Within vdW-DF3-opt2, rhombohedral Cs₂O [R3̄m] is found to have a unit cell volume (hexagonal axes) of 586.1 Å³, a number of formula units Z of 6 and a volume per atom of 32.56 Å³.
Na4Cl3Br [Pm-3m] was studied in r2SCAN+D3(BJ), where its unit-cell volume equals 180.2 Å³ and its number of formula units Z equals 1.
Within SevenNet-l3i5 (machine-learned potential), orthorhombic Hf₃Ti₅N₈ [Pmmm] is found to have a cell volume V of 168.3 Å³, a number of formula units Z of 1 and a volume per atom of 10.52 Å³.
hexagonal Mg₃CuAl₃Ge₂ [P6̄2m] was studied in DFT (PBEsol), where its unit cell volume (9 atoms) equals 155.3 Å³.
Within DFT (PBEsol), orthorhombic Mg₅Zn₃ [Cmmm] is found to have a volume of the unit cell of 296.4 Å³ and a number of atoms in the cell of 16.
BaZnOS [P63mc] was studied in PBEsol+U+D4, where its cell volume equals 164.3 Å³ and its number of formula units Z equals 2.
Within r2SCAN meta-GGA, orthorhombic NiPtGe₂ [Pmc2₁] is found to have a volume of the unit cell of 118.8 Å³ and a number of atoms in the cell of 8.
Within r2SCAN meta-GGA, triclinic CsH₃P₂O₇·H₂O [P1̄] is found to have a volume of the unit cell of 392.6 Å³ and a number of formula units Z of 2.
Within MS-PBEl, cubic Ba₂SrMoO₆ [Fm3̄m] is found to have a conventional cell volume of 652.7 Å³, a number of formula units Z of 4 and a volume per atom of 16.32 Å³.
Within r2SCAN+rVV10, (PH4)(HS) [P4/nmm] is found to have a unit-cell volume of 153.2 Å³ and a number of atoms in the cell of 14.
Within EAM (force field), Fe2CoPt [Pmmm] is found to have a unit cell volume of 47.75 Å³ and a number of atoms in the cell of 4.
Within r2SCAN+D3(BJ), trigonal Si₂CGe [P3m1] is found to have a unit-cell volume (Z = 1) of 60.02 Å³ and a volume per atom of 15.00 Å³.
Within r2SCAN meta-GGA, YNbO4 [P21] is found to have a cell volume V (Z = 2) of 143.8 Å³.
hexagonal LaAlGe [P6̄m2] was studied in MACE-MPA-0 (machine-learned potential), where its cell volume V equals 70.99 Å³, its number of formula units Z equals 1 and its volume per atom equals 23.66 Å³.
orthorhombic HfZr₃C₄ [Cmmm] was studied in DFT (PBE), where its unit cell volume equals 207.0 Å³ and its number of atoms in the cell equals 16.
Er2Cr3Sn5 [C2/c] was studied in DFT (PBE), where its cell volume V (40 atoms) equals 888.8 Å³.
Within PBEsol+D3(BJ), tetragonal AgCuSn [I4/mmm] is found to have a unit cell volume (Z = 4) of 203.9 Å³.
Within r2SCAN meta-GGA, rhombohedral In₄Sn₃ [R3̄m] is found to have a cell volume V (hexagonal axes, 21 atoms) of 563.6 Å³.
Within r2SCAN+rVV10, orthorhombic YMgScSe₄ [Imma] is found to have a volume of the unit cell of 733.3 Å³ and a number of atoms in the cell of 28.
AlBiSe [P21/m] was studied in r2SCAN+D3(BJ), where its cell volume equals 178.9 Å³, its number of atoms in the cell equals 6 and its volume per atom equals 29.81 Å³.
HfB12 [Fm-3m] was studied in SCAN+rVV10, where its cell volume (52 atoms) equals 396.7 Å³.
Within r2SCAN meta-GGA, InP [I4/mcm] is found to have a volume of the unit cell of 335.7 Å³, a number of formula units Z of 8 and a volume per atom of 20.98 Å³.
orthorhombic SrLa₂Ti₃O₁₀ [Cmcm] was studied in r2SCAN meta-GGA, where its unit cell volume equals 823.0 Å³, its number of atoms in the cell equals 64 and its volume per atom equals 12.86 Å³.
orthorhombic TaNbAsP [Imm2] was studied in DFT (PBEsol), where its unit cell volume equals 130.3 Å³ and its number of formula units Z equals 2.
Within DFT (PBEsol), triclinic Sc₄Mo₄B₃C₃ [P1̄] is found to have a unit cell volume (14 atoms) of 184.5 Å³.
cubic Mg₂RuSn [Fm3̄m] was studied in r2SCAN meta-GGA, where its unit cell volume (Z = 4) equals 285.8 Å³.
triclinic InNbWN₄ [P1̄] was studied in r2SCAN meta-GGA, where its unit cell volume equals 373.2 Å³ and its number of formula units Z equals 4.
tetragonal ZnSn₇O₈ [I4mm] was studied in DFT-LDA, where its volume of the conventional unit cell (32 atoms) equals 532.8 Å³.
HfTi4Nb2N7 [R3m] was studied in MACE-MPA-0 (machine-learned potential), where its volume of the conventional unit cell (hexagonal axes, 42 atoms) equals 430.9 Å³.
Within r2SCAN+rVV10, orthorhombic Y₃Cu₄Si₄ [Immm] is found to have a unit-cell volume of 365.2 Å³, a number of atoms in the cell of 22 and a volume per atom of 16.60 Å³.
CsLiTa2O6 [Pmm2] was studied in SevenNet-0 (machine-learned potential), where its unit cell volume equals 192.1 Å³, its number of formula units Z equals 1 and its volume per atom equals 19.21 Å³.
Within HSE06 hybrid DFT, orthorhombic Ta₇Cr [Cmmm] is found to have a unit cell volume of 277.6 Å³ and a number of formula units Z of 2.